Computed values

Calculations on a two-dimensional crystal of NbReS4 (P-1) (layer count 1) with MVS yield a conduction band minimum below the vacuum level of 6.07 eV.